First-principles data

Task: estimate the r2SCAN+U result for Sn6Fe6Zn11O32 (#155).
Answer: atomic volume 11.5 Å^3/atom